Q: What does r2SCAN+rVV10 give for Fm-3m PbSe(100) on Fm-3m SrS(100)?
A: The W_sep is 0.894 J m-2, the shortest nearest-neighbor distance across the interface is 3.06 Å and the interfacial dipole shift is 0.930 eV.